Calculated properties

Compound, Symmetry, Case, Functional, Remark, Result, measured
FeAu, "R-3m, No. 166", spins ferromagnetic, LDA, -, magnetic moment per atom 1.41 Bohr magnetons per atom, -
B11 TiAg, P4/nmm, -, r²SCAN, -, orbital-resolved DOS at E_F for Ti 3d (eV⁻¹ per Ti atom) 0.37; orbital-resolved DOS at E_F for Ag 4d (eV⁻¹ per Ag atom) 0.026, -
amorphous Al50Ge50 oxide, -, -, r²SCAN+rVV10, a learned potential made the glass, volumetric mass density 3.84 g/cm3, -
L12 MnNi3, -, +2% uniaxial strain along [001], LDA, -, computed band gap 0.00 eV, "unstrained MnNi3 (ordered fcc, Pm-3m): band gap 0 eV (metallic, no gap)"
B2 CoGa, -, -, GGA-PBEsol, -, crystal density 9.33 g/cm3; formation energy ΔE_cp relative to the most competing phases -13 meV per atom; D(E_F) 0.61 per eV per atom, -
Sc3Cu6Ga5, "C2/m, No. 12", "neutral Ga vacancy (5-fold site), 28-atom cell", HSE, -, electronic density of states near the Fermi level (within about 0.4 eV) 0.386 states/eV per atom, -
SrVAsO6, P312, -, PET-OMat-S (machine-learned potential), -, G_Hill 53.78 GPa; VRH-averaged elastic modulus E 138.0 GPa; elastic modulus C11 230.4 GPa; elastic modulus C12 104.7 GPa; elastic modulus C13 50.38 GPa; elastic modulus C33 136.1 GPa, -
CuZn2GaS4, I-42m, -, r²SCAN, -, ordinary refractive index 2.517; refractive index for light polarized along the c axis 2.490, -
C14H18O12S2Zn, P-1, -, r²SCAN+rVV10 shifted to the HSE06 gap, -, long-wavelength index of refraction 1.77; high-frequency dielectric constant 3.12; refractive index n (λ = 589 nm) 1.81; optical anisotropy Δn in the long-wavelength limit 0.350; double refraction for 589 nm light 0.402; reciprocal dispersive power 24, -
Ba2GeTe2S2, "P21/m, No. 11", -, r²SCAN+rVV10, -, bulk modulus B_0 32 GPa, -
Cu8Zn7Mo12O48, P1, -, r²SCAN+U, -, average volume per atom 12.8 Å³/atom, -
Sr4Sn4O11, "P1, No. 1", -, r²SCAN + SOC, -, undoped Seebeck coefficient along the best-conducting direction at 900 K -9 μV/K; undoped Seebeck coefficient along the second-best conducting direction at 900 K 51 μV/K; thermoelectric power of the undoped crystal along its least conducting principal axis at 900 K -644 μV/K, -
BaCo2Al9, "P6/mmm, No. 191", -, r²SCAN, -, NN Co–Al separation 2.28 Å; NN Ba–Al separation 3.56 Å, -
LiMgMn2GeAs, "P4mm, No. 99", -, r²SCAN, -, enthalpy of formation -0.45 eV/atom, -
Ba2SnSe3F2, "Pnma, No. 62", -, r²SCAN+rVV10, -, hydrostatic pressure coefficient of the energy gap 16.4 meV/GPa; computed band gap volume deformation potential -0.71 eV; computed dE_g^dir/d ln V -0.71 eV; inverse volume compressibility 43.2 GPa, -
K2Ag2SnSe4, "P2/c, No. 13", -, the Wannier-Mott model (on r²SCAN's masses and permittivity), by the Wannier-Mott model, computed E_b of the optical-gap exciton 0.07 eV, -